DFT results

## zirconium titanium silicide Zr5TiSi4 (space group P4/m, #83)
r2SCAN results
unit cell volume: 182.1 Å³
number of formula units Z: 1